Calculations on Zr₂MnAu in P4/mmm, no. 123 with r2SCAN yield a unit cell volume of 77.40 Å³ and a number of formula units Z of 1.
With r2SCAN+rVV10, we obtain for ZrSeS in P2₁/m, no. 11 a conventional cell volume of 146.4 Å³ and a number of formula units Z of 2.
With r2SCAN+D4, we obtain for GeAsTe in R3̄m, no. 166 a unit-cell volume (hexagonal axes) of 465.8 Å³ and a number of atoms in the cell of 18.
Calculations on CoPt₂Cu₃ in Pmmm, no. 47 with HSE06 yield a volume of the unit cell of 79.85 Å³ and a number of formula units Z of 1.
With r2SCAN+U, we obtain for V₁₁SiO₂₄ in P1̄, no. 2 a unit-cell volume (36 atoms) of 347.8 Å³.
Calculations on pyrophanite (manganese titanate) in R3̄, no. 148 with r2SCAN+U yield a cell volume V (hexagonal axes, 30 atoms) of 327.3 Å³.
With r2SCAN, we obtain for ordered In₀.₅Ga₀.₂₅Al₀.₂₅N in Pm, no. 6 a volume of the unit cell of 105.4 Å³ and a number of atoms in the cell of 8.
Calculations on CoPt₃Ni₂Cu₂Al₈ in I4mm, no. 107 with r2SCAN yield a volume of the unit cell (32 atoms) of 418.3 Å³.
With HISS, we obtain for InAlSb₂ in Pmmn, no. 59 (remark: doubtful: it relaxed to a cell whose proportions differ from the given one's by over 8%) a cell volume of 199.0 Å³ and a number of formula units Z of 2.
With r2SCAN, we obtain for LaTa₃O₉ in P3̄m1, no. 164 a volume of the unit cell (Z = 1) of 183.3 Å³.
Calculations on TiPdPt₆ in C2/m, no. 12 with EAM (force field) yield a volume of the conventional unit cell of 242.9 Å³ and a number of formula units Z of 2.
With r2SCAN+rVV10, we obtain for K3Pu3SbS8 in R-3m a cell volume (hexagonal axes) of 1251 Å³ and a number of atoms in the cell of 45.
With AM05, we obtain for CsCuClBr in Cmcm a unit cell volume (Z = 4) of 486.8 Å³.
Calculations on Zr₃TiBi₂As₂ in P3m1, no. 156 with PET-OMat-S (machine-learned potential) yield a unit cell volume of 180.8 Å³, a number of formula units Z of 1 and a volume per atom of 22.60 Å³.
With rev-vdW-DF2, we obtain for Sc₂Ge₂Se₅ in P3̄m1, no. 164 a volume of the unit cell (Z = 1) of 210.6 Å³ and a volume per atom of 23.40 Å³.
With PBEsol, we obtain for NaCd₂GaO₄ in I4̄2m, no. 121 a unit cell volume (16 atoms) of 231.9 Å³.